Computed values

r2SCAN with spin–orbit coupling gives orthorhombic tungsten(IV) telluride (remark: The undoped crystal's own electrons and holes change the coefficient by 10 μV/K or more up to 10²⁰ per cm³ at 300 K, up to 10²¹ at 600 K and up to 10²¹ at 900 K, and the second set's often at heavier doping and lower temperature too. Those values, of which some even have their sign reversed, hang on the overlap, and on giving electrons and holes the same relaxation time. r2SCAN can close a real gap. HSE06 gives these bands no gap) an undoped conductivity σ along lattice vector c divided by scattering time τ at 300 K of 2.7 ×10¹⁸ per Ω m s, an undoped conductivity σ along lattice vector c divided by scattering time τ at 600 K of 3.9 ×10¹⁸ per Ω m s and an undoped conductivity σ along lattice vector c divided by scattering time τ at 900 K of 5.0 ×10¹⁸ per Ω m s.

DFT (r2SCAN) predicts that Sr2PtHfO6 (C2/m) has a static k value of 18.2.

DFT (r2SCAN) predicts that Hf2NiCu3In2 (P3m1) has an ε2^inter(3 eV) of 14 and an ε2^inter(5 eV) of 10.

DFT (r2SCAN) gives La2MgPt2 (P4/mbm) (remark: metallic, and in good metals electrons carry most of the heat) a K/G of 3.12, a speed of longitudinal sound waves of 3.49 km s⁻¹, a transverse elastic wave velocity vt of 1.65 km s⁻¹, a vm of 1.86 km s⁻¹, a θ_Debye of 190 K and a minimum lattice thermal conductivity κ_min of 0.44 W/(m·K).

r2SCAN+rVV10 gives ThTeS (Pnma) a number of 6d electrons per thorium atom in filled states of 2.3, a number of 5f electrons per thorium atom in filled states of 0.6, an occupied Th 5f band center relative to the valence band maximum of -2.34 eV, a number of 5s electrons per tellurium atom in filled states of 1.7, an occupied Te 5s band center relative to the valence band maximum of -11.06 eV and a number of 5p electrons per tellurium atom in filled states of 4.4.

r2SCAN with HSE06 band edges predicts that B on Sn's site in Ta2FePtSn2 (I-42d) (in the growth that favours it most) (remark: further charges may be stable) has a formation energy in the 0 charge state with the Fermi level at the valence band maximum of 4.51 eV and a formation energy in the -1 charge state with the Fermi level at the valence band maximum of 4.58 eV.

DFT (r2SCAN) gives α-silver aluminium oxide a phonon cut-off frequency ν_max of 820 cm-1, a zone-center wavenumber νLO of the highest longitudinal mode of 820 cm-1, a mean phonon frequency of 391 cm-1, a Debye temperature θD from the average phonon frequency of 750 K, a largest gap in the phonon spectrum of 0 cm-1 and an energy of zero-point lattice vibrations of 72.7 meV/atom.

r2SCAN+D3(BJ) gives the As_O defect in AgNCO (P21/m) (on 1 of 8 sublattice sites) a unit cell dimension a of 3.365 Å, a unit cell dimension b of 6.452 Å, a lattice constant c of 5.514 Å, a mean dopant–nearest-neighbour distance of 1.813 Å and a per-atom volume change ΔV/V0 of 5.331 %.

r2SCAN+rVV10 gives C12H12N4O4Zn (P-1) a conduction-band effective mass 20° off the ac-plane normal of 3.2 mₑ, an electron effective mass me* at 19° from a of 5.5 mₑ and an electron mass 8° off the ab-plane normal of 42 mₑ.

r2SCAN+rVV10 gives the (103) surface of Sr3Se2S (Immm) (ending in Sr3Se2S over Sr3Se2S) a surface energy σ of 0.53 J m⁻².

PET-OMat-S (machine-learned potential) predicts that TiNbMnRu (F-43m) has a formation energy of -0.38 eV atom⁻¹.

DFT (r2SCAN) gives Zr3Tl2C2 (R-3m) a formation energy of -0.67 eV atom⁻¹.

DFT (r2SCAN) gives calcium gallogermanate (C2) an elastic constant C44 of 40.5 GPa, an elastic constant C55 of 45.0 GPa, an elastic constant C66 of 38.7 GPa, an elastic constant C15 of -9.3 GPa, an elastic constant C25 of 6.6 GPa and an elastic constant C35 of 4.3 GPa.

r2SCAN+U predicts that LiMnCl3 (R-3) has a me* of 4.10 mₑ.

a photovoltaic cell's simulation (drift-diffusion, with HSE06's gap and AMSET on r2SCAN's bands) gives CdGa4As4S (R3m) a laser power converter efficiency at a wavelength of 450 nm of 32.0 %, a FF (laser, λ = 450 nm) of 84 %, a short-circuit current per unit incident power under 450 nm laser illumination of 361 mA/W and a Voc (450 nm laser) of 1.05 V.

DFT (r2SCAN) gives SrLa2 (I4/mmm) a formation energy of 0.07 eV atom⁻¹.

DFT (r2SCAN) predicts that CuAu3Ga2Al2Te8 (P-4) (temperature: 300) has a c-axis κ_lat at 300 K from first-principles Boltzmann transport (r²SCAN) of 0.30 W/(m·K).

DFT (r2SCAN) gives Ti6Ge2Si (P-62m) an average Bader charge of Ti of 1.05 e, an average Bader charge of Ge of -1.95 e and an average Bader charge of Si of -2.41 e.

DFT (r2SCAN) gives MgRhZn4 (Pmma) a reflectance (λ = 450 nm) of 56 %, a reflectance (λ = 550 nm) of 56 %, a reflectance (λ = 633 nm) of 62 % and a reflectance (λ = 650 nm) of 64 %.

r2SCAN+rVV10 predicts that CCl4 (P21/c) has a Vzz at the C nucleus of -0.036 ×10²¹ V/m² and a ηQ(C) of 0.29.

r2SCAN+rVV10 predicts that NaMnScTe3 (Cmcm) has a volume of 28.3 Å^3/atom.

r2SCAN+rVV10 with HSE06 band edges predicts that Mg on Al's site in AuAlSe2 (Ibam) (in the growth that favours it most) has a defect formation energy at mid-gap of -0.13 eV.

r2SCAN+rVV10 predicts that the Nb2O5(100) [C2/c]/Ge2ON2(110) [Cmc21] interface has a work of separation W_sep of 2.01 J m⁻², a minimum interfacial distance of 1.81 Å and a potential step due to the interface dipole of 0.36 eV.

r2SCAN+rVV10 predicts that C12H12ClN3O5 (P-1) has a nearest-neighbour C–Cl distance of 1.78 Å.

r2SCAN+rVV10 predicts that CaPu3Br8 (R-3m) has a nearest-neighbour Ca–Br distance of 2.90 Å and a nearest-neighbour Pu–Br distance of 2.98 Å.

DFT (r2SCAN) predicts that Nb3AlB8 (P6/mmm) has a wavelength of the reflectance dip of 470 nm and a R at the reflectance dip of 49 %.

DFT (r2SCAN) predicts that EuBS3O12 (C2/c) has a net magnetic moment μ of 0.35 μB per atom.

DFT (r2SCAN) gives strontium metagermanate (P-1) (remark: without LO-TO splitting) an ω_max(Γ) of 850 cm-1.

hybrid DFT (HSE06) gives Ag3PtF8 (C222) a calculated band-gap energy of 0.17 eV.

hybrid DFT (HSE06) gives Sm at the Ag position in K2AgSbS4 (Pnn2, #34) (remark: 4f levels left out) a (0/+2) defect level above the top of the valence band of 0.96 eV and a (0/+2) defect level below the bottom of the conduction band of 1.24 eV.

DFT (r2SCAN) predicts that Sc2Pt4AlGe (Amm2) has a bulk modulus B of 167 GPa.

DFT (r2SCAN) gives LaCo2Zn3 (Pmma) an elastic constant C11 of 155 GPa, an elastic constant C12 of 72.7 GPa, an elastic constant C13 of 51.8 GPa, an elastic constant C22 of 145 GPa, an elastic constant C23 of 51.2 GPa and an elastic constant C33 of 136 GPa.